Calculated properties

orthorhombic Al₅Ta₂Ge₅ (Cmcm) by DFT (r2SCAN) => volume of the conventional unit cell (Z = 4) 848.2 Å³
CoUS3 (Pnma) by DFT (r2SCAN) => volume of the conventional unit cell 360.8 Å³, number of atoms in the cell 20
trigonal Ir₂NdK₃O₉ (P3̄m1) by DFT (r2SCAN) => volume of the conventional unit cell (15 atoms) 207.0 Å³
cubic Sn₂Au (Fm3̄m) by DFT (PBE) => volume of the conventional unit cell 313.5 Å³, number of atoms in the cell 12
orthorhombic ZnCoIrY₂ (Imm2) by PET-OMat-S (machine-learned potential) => volume of the conventional unit cell 194.0 Å³, number of formula units Z 2
zinc-blende CdS by DFT-LDA => volume of the conventional unit cell (Z = 4) 192.6 Å³, volume per atom 24.08 Å³
tetragonal Cd₂GeS₄ (I4̄2m) by DFT (r2SCAN) => volume of the conventional unit cell 355.6 Å³, number of formula units Z 2
monoclinic Al₂Ge₂O₇ (P2₁/c) by MACE-MPA-0 (machine-learned potential) => volume of the conventional unit cell (22 atoms) 258.7 Å³
rhombohedral BeK₂Rb₂As₂ (R3̄m) by PET-MAD-S 1.6 (machine-learned potential) => volume of the conventional unit cell (hexagonal axes, Z = 3) 761.4 Å³
zinc-blende CdSe (F-43m) by DFT (PBEsol) => volume of the conventional unit cell (Z = 4) 225.9 Å³
TaWAl3Si (C2221) by DFT (r2SCAN) => volume of the conventional unit cell 366.2 Å³, number of formula units Z 4
cubic BiCaBa₂O₆ (Fm3̄m) by DFT (r2SCAN) => volume of the conventional unit cell (40 atoms) 648.4 Å³, volume per atom 16.21 Å³